Computed values

compound & space group & theory & result \\
\hline
Nb$_{3}$HfO$_{8}$ & No. 47 & DFT (r2SCAN) & cell volume V (Z = 1) 143.9 Å³; volume per atom 11.99 Å³ \\
Mn$_{3}$Cu$_{2}$IrSi$_{6}$ & No. 12 & r2SCAN+rVV10 & volume of the unit cell (Z = 2) 273.2 Å³ \\